Computed values

Calculations on eringaite (calcium scandium silicate) with r²SCAN shifted to the HSE06 gap yield a direct-transition absorption onset at α = 10 × 10⁴ cm⁻¹ of 7.27 eV, a coefficient of direct absorption for 589 nm light of 0.00 per μm and an ideal solar cell efficiency for a 0.5 μm thick absorber with direct absorption only of 0.0 %.
With r2SCAN, we obtain for Au3Zn4 intermetallic in Immm, no. 71 an E_form of -0.20 eV/atom.
With r2SCAN, we obtain for TaNbNiP (tantalum niobium nickel phosphide) in P2_1/m, no. 11 a PDOS(E_F) of tantalum 5d orbitals per eV per atom of Ta of 0.49, a PDOS(E_F) of niobium 4d orbitals per eV per atom of Nb of 0.75, a PDOS(E_F) of nickel 3d orbitals per eV per atom of Ni of 0.53 and a PDOS(E_F) of phosphorus 3p orbitals per eV per atom of P of 0.063.
With r2SCAN, we obtain for the complex formed by selenium replacing arsenic and boron replacing gallium in zinc-blende gallium(III) arsenide in F-43m, no. 216 an E_bind (B_Ga[0] + Se_As[+] → (B_Ga–Se_As)[+], energy released on pairing) of -0.22 eV.
Calculations on Rb4OBr2 in I4/mmm, no. 139 with r²SCAN+rVV10 yield a bulk modulus K of 17 GPa.
Calculations on SnSi2N4 in Fd-3m with HSE06 yield a theoretical E_g (direct) of 4.00 eV.
Calculations on arsenic pentachloride in P2_1/c, no. 14 (lattice fixed to that of SbCl5) with r²SCAN+D3(BJ) (remark: doubtful) yield a hole effective mass m_h* harmonically averaged over directions of 4.829 m_0.
With PBEsol, we obtain for CuAgIn2S4 (copper silver indium sulfide) in I-4, no. 82 a volume of 22.3 Å³ per atom.
With r2SCAN, we obtain for Ti5NbSn2 intermetallic in P-4m2, no. 115 an imaginary part of the dielectric constant due to interband transitions at 0.5 eV of 66, an imaginary part of the dielectric constant due to interband transitions at 0.75 eV of 48, an imaginary part of the dielectric constant due to interband transitions at 1 eV of 39, an imaginary part of the dielectric constant due to interband transitions at 1.25 eV of 33, an imaginary part of the dielectric constant due to interband transitions at 1.5 eV of 28 and an imaginary part of the dielectric constant due to interband transitions at 2 eV of 22.
Calculations on Al4As2O9 in Pbam (at 300 K) with r2SCAN yield a κ_L,a of 14 W m⁻¹ K⁻¹, a LTC along the b-axis of 16 W m⁻¹ K⁻¹ and a κ_ph ∥ c of 22 W m⁻¹ K⁻¹.
Calculations on chalcopyrite CuAlSe2 in I-42d with PBEsol, with the gap widened to HSE06's yield an ε_∞ (scissor-corrected to the HSE06 gap) of 6.4 and a static dielectric constant with the band gap corrected to the HSE06 value of 8.4.
With r²SCAN+rVV10, we obtain for C5H8N6O in P-1, no. 2 an avg. Bader charge (C) of 1.08 e, an avg. Bader charge (H) of 0.47 e, an avg. Bader charge (O) of -1.25 e and an avg. Bader charge (N) of -1.32 e.